Compound  Symmetry  Theory  Result
K4GaCr2F12  I41md  r²SCAN  conventional cell volume 1089 Å³; number of formula units Z 4
potassium trithiostannate  Cmc21  r²SCAN  conventional cell volume 813.4 Å³; number of formula units Z 4; volume per atom 33.89 Å³
Ti2MoMn3  P4/mmm  PBEsol  conventional cell volume 76.50 Å³; number of atoms in the cell 6
Sc12Cu6In  Im-3  r²SCAN  cell volume (38 atoms) 765.7 Å³